* alpha-Hf(10-11) slab: DFT-r2SCAN surface energy 1.96 J/m2
* wurtsalt ZnZrN2(10-11) slab (space group P3m1): r2SCAN+rVV10 surface energy 1.64 J/m2
* pyrite-type PbO2(001) slab, 5.4 Å thick layer: DFT-r2SCAN surface energy 1.08 J/m2
* C2H6N4O4PRb(010) slab (space group Fdd2), terminated by H (out of NH) over NH (out of NH2), CO, O, H (out of NH2), NH, RbP, N (out of NH) and NH2: r2SCAN+rVV10 surface energy 0.38 J/m2
* CaAg2(CO3)2(0001) slab (space group R-3), terminated by Ag over CO3: DFT-r2SCAN surface energy 0.23 J/m2
* Mg4SiS6(001) slab (space group Cc): DFT-r2SCAN surface energy 0.58 J/m2
* KTi2H2F11 (space group P-1), (110) surface, ending in F (out of 3 F) over H, F, 2 F (out of 3 F) and K: DFT-r2SCAN surface energy 0.13 J/m2
* V5Si (space group Cmmm), (010) surface, 18.3 Å film: optB88-vdW (remark: doubtful: it includes the strain energy of another functional's geometry) surface energy 3.14 J/m2
* Cd2OS(010) slab (space group Cm), 3.9 Å thick layer: r2SCAN+D3(BJ) surface energy 0.63 J/m2
* Pd4Au5(100) slab (space group I4/mmm), 4.3 Å thick layer: SevenNet-l3i5 (machine-learned potential) surface energy 1.55 J/m2
* Zr6C2O (space group Pnnm), (012) surface: DFT-r2SCAN surface energy 2.22 J/m2
* RbLi2F3 (space group I4/mmm), (100) surface, 3.8 Å film: DFT-r2SCAN surface energy 0.47 J/m2
* Au2ZrAl(011) slab (space group Pmmn): DFT-r2SCAN surface energy 1.22 J/m2
* Ta4Rh5In (space group P4/mmm), (110) surface, 6.1 Å film: DFT-r2SCAN surface energy 2.39 J/m2
* V6C2N(10-10) slab (space group P-31m), terminated by a half-occupied layer of V2N over V2C: DFT-r2SCAN surface energy 3.25 J/m2
* BiSiTe3(0001) slab (space group R-3): r2SCAN+rVV10 surface energy 0.14 J/m2
* Cr4Ru(100) slab (space group I4/m), 6.4 Å thick layer: DFT-r2SCAN surface energy 3.20 J/m2
* Sc4SbTe4(31-2) slab (space group C2/m), terminated by Sc4SbTe4 over Sc4SbTe4: r2SCAN+rVV10 surface energy 0.55 J/m2
* Sc2PdAg (space group P4/mmm), (102) surface, ending in Sc2PdAg over Sc2PdAg: DFT-r2SCAN surface energy 1.22 J/m2
* Mg4Ag2In5(10-1) slab (space group P2/m), terminated by In over Mg: DFT-r2SCAN surface energy 0.65 J/m2
* Ba2ZnTeO6 (space group Fm-3m), (100) surface: DFT-r2SCAN surface energy 1.19 J/m2
* Cu2CdSnTe3S(001) slab (space group Cm): r2SCAN+rVV10 surface energy 0.42 J/m2
* Ba4Ir3O10 (space group P21/c), (100) surface, ending in O over Ba and IrO: DFT-r2SCAN surface energy 0.67 J/m2
* ordered CdSe0.5S0.5(103) slab (space group I-42d): r2SCAN+rVV10 surface energy 0.70 J/m2
* EuPdTl2(001) slab (space group Cmcm), terminated by Tl over EuPd: DFT-r2SCAN surface energy 0.75 J/m2
* CaO2(511) slab (space group Pa-3): DFT-r2SCAN (remark: may be polar) surface energy 0.94 J/m2
* LiBaLaTeS2 (space group Pnma), (011) surface: DFT-r2SCAN surface energy 0.43 J/m2
* RbPbAu3Si2Te6 (space group P312), (11-20) surface: r2SCAN+rVV10 surface energy 0.31 J/m2
* Al2Se2S(011) slab (space group Imm2): DFT-r2SCAN surface energy 0.53 J/m2
* Au2Ag3In2(001) slab (space group C2/m), 13.1 Å thick layer: DFT-PBEsol surface energy 0.87 J/m2
* Ti3CuAu2(010) slab (space group Pmma): DFT-PBEsol surface energy 1.97 J/m2
* CH3CoNa3O7P2(100) slab (space group P21/m), terminated by O (out of PO) over 2 H, C, P (out of PO) and Na: r2SCAN+rVV10 surface energy 0.81 J/m2